[r²SCAN+rVV10 with HSE06 band edges] trigonal SnSe2(0001)/cubic Si(100) heterointerface, fit 3: ΔEv (SnSe2 relative to Si) = -0.130 eV, ΔEc (SnSe2 relative to Si) = 0.0227 eV
[r²SCAN+rVV10 with HSE06 band edges] hexagonal WSe2(0001)/tetragonal Cu2ZnSiTe4(110) heterointerface: ΔEv (WSe2 relative to Cu2ZnSiTe4) = -0.45 eV, ΔEc (WSe2 relative to Cu2ZnSiTe4) = 0.09 eV